{"compound": "BaSrSbI", "space_group": "R3m", "method": "PBEsol+D3(BJ)", "calculated band gap [eV]": 0.76}
{"compound": "rock-salt LuBi", "space_group": "Fm-3m", "system": "-1.5% uniaxial strain along [001], other dimensions held", "method": "rev-vdW-DF2", "DOS near EF (about ±0.2 eV) [states/eV per atom]": 0.150, "strain energy [meV per atom]": 3.040, "uniaxial normal stress (compression negative) [GPa]": -2.288}
{"compound": "RbNp(PO4)2", "space_group": "C2/m, monoclinic", "method": "DFT-r2SCAN", "electron density-of-states effective mass [m0]": 7.5, "effective density of states in the conduction band at 300 K [cm^-3]": 5.1e+20, "gap to the next-higher conduction band in the same spin channel [eV]": 0.06, "separation between the spin-up and spin-down conduction band minima [eV]": 0.64, "effective mass of holes [m0]": 11, "valence band DOS mass [m0]": 6.8}
{"compound": "LaCoPtSi2", "space_group": "P4/nmm", "method": "DFT-HSE06", "calculated band gap [eV]": 0.00}
{"compound": "PtSb (10-11) (P63/mmc)/InGaSb2 (001) (P-4m2) [zincblende (100)] contact", "method": "r²SCAN+rVV10 with HSE06 band edges", "remark": "this method failed a lab check: a barrier's change between two metals on one substrate", "electron barrier height [eV]": -0.02, "hole barrier height [eV]": 0.13}
{"compound": "CrRhIr6", "space_group": "P4/mmm, tetragonal", "method": "DFT-r2SCAN", "average net Bader charge per Cr atom [e]": 1.14, "average net Bader charge per Rh atom [e]": 0.16, "average net Bader charge per Ir atom [e]": -0.22}
{"compound": "BaNi2HfO6", "space_group": "Immm", "method": "r²SCAN+U", "V/N [A^3/atom]": 12.9}
{"compound": "BiMg2SbO6", "space_group": "R3", "method": "r²SCAN shifted to the HSE06 gap", "n∞": 2.07, "optical dielectric constant": 4.28, "refractive index at 589 nm": 2.13, "long-wavelength refractive-index anisotropy": 0.029, "optical anisotropy Δn (589 nm)": 0.019, "Abbe number": 22}